According to r2SCAN+rVV10, Sc4TeSe5 (space group Fdd2, #43) has a net magnetic moment of 0.00 μB per formula unit.
According to HSE, BaCaMgP2 (space group P3m1, #156) has a total magnetic moment of 0.00 μB per formula unit.
At the r2SCAN+rVV10 level, Cu2AuTaTe4 (space group Pma2, #28) shows a magnetic moment of 0.00 μB per formula unit.
At the SCAN level, Re3MoSe2Te6 (space group P3m1, #156) (remark: another spin order may be lower) shows a net moment of 2.10 μB/formula unit.